We ran DFT (r2SCAN) on Gd₂Cu₂O₂SeS in P4mm, tetragonal and found that its electrons per atom (filled shells, Gd 5d) is 1.3, its band centre from the valence band top (filled shells, Gd 5d) is -4.27 eV, its electrons per atom (filled shells, Gd 4f) is 7.1, its band centre from the valence band top (filled shells, Gd 4f) is -4.53 eV, its electrons per atom (filled shells, Cu 3d) is 9.8 and its band centre from the valence band top (filled shells, Cu 3d) is -2.15 eV.
When Ta₃Al in Cmcm, orthorhombic is calculated with DFT (r2SCAN), the electrons per atom (filled shells, Ta 5d) is 4.0, the band centre from the Fermi level (filled shells, Ta 5d) is -2.09 eV, the electrons per atom (filled shells, Al 3p) is 2.4 and the band centre from the Fermi level (filled shells, Al 3p) is -3.00 eV.
When C₄H₆CuN₈ in P2₁/c, monoclinic is calculated with r²SCAN+rVV10, the electrons per atom (filled shells, H 1s) is 0.4 and the band centre from the valence band top (filled shells, H 1s) is -7.00 eV.
When LaAgGa in P-6m2 is calculated with DFT (r2SCAN), the electrons per atom (filled shells, La 5d) is 2.1, the band centre from the Fermi level (filled shells, La 5d) is -2.30 eV, the electrons per atom (filled shells, La 4f) is 0.2, the band centre from the Fermi level (filled shells, La 4f) is -1.47 eV, the electrons per atom (filled shells, Ag 4d) is 9.7 and the band centre from the Fermi level (filled shells, Ag 4d) is -5.25 eV.
We ran r²SCAN+rVV10 on Ac₂ONI in I4̄m2, tetragonal and found that its electrons per atom (filled shells, Ac 6d) is 1.4, its band centre from the valence band top (filled shells, Ac 6d) is -2.77 eV, its electrons per atom (filled shells, Ac 5f) is 0.4, its band centre from the valence band top (filled shells, Ac 5f) is -2.37 eV, its electrons per atom (filled shells, O 2p) is 4.6 and its band centre from the valence band top (filled shells, O 2p) is -3.30 eV.
We ran DFT (r2SCAN) on Sr₃LuRhO₆ in R3̄c, rhombohedral and found that its electrons per atom (filled shells, Lu 5d) is 1.3, its band centre from the valence band top (filled shells, Lu 5d) is -3.55 eV, its electrons per atom (filled shells, Lu 4f) is 14, its band centre from the valence band top (filled shells, Lu 4f) is -2.81 eV, its electrons per atom (filled shells, Rh 4d) is 7.3 and its band centre from the valence band top (filled shells, Rh 4d) is -2.45 eV.
We ran DFT (r2SCAN) on Mg2Ir3PtSn4 in P-4m2 and found that its electrons per atom (filled shells, Pt 5d) is 9.1, its band centre from the Fermi level (filled shells, Pt 5d) is -3.73 eV, its electrons per atom (filled shells, Ir 5d) is 8.3, its band centre from the Fermi level (filled shells, Ir 5d) is -2.85 eV, its electrons per atom (filled shells, Sn 5s) is 1.4 and its band centre from the Fermi level (filled shells, Sn 5s) is -8.41 eV.
When C₁₀H₁₄O₅ in Cc, monoclinic is calculated with r²SCAN+rVV10, the electrons per atom (filled shells, C 2p) is 2.6, the band centre from the valence band top (filled shells, C 2p) is -4.65 eV, the electrons per atom (filled shells, H 1s) is 0.7, the band centre from the valence band top (filled shells, H 1s) is -4.48 eV, the electrons per atom (filled shells, O 2p) is 4.4 and the band centre from the valence band top (filled shells, O 2p) is -3.47 eV.